Computed values

With r²SCAN, we obtain for PN2H [P212121] a V/N of 9.7 Å³ per atom.